Computed values

InPt2Ho [P6_3/mmc, hexagonal] | r2SCAN | lattice vibrational entropy at 50 K 29.2 J/(mol K) | lattice vibrational entropy at 100 K 76.4 J/(mol K) | lattice vibrational entropy at 200 K 138.4 J/(mol K) | lattice vibrational entropy at 298 K 176.8 J/(mol K) | lattice vibrational entropy at 600 K 245.6 J/(mol K) | lattice vibrational entropy at 1000 K 296.4 J/(mol K)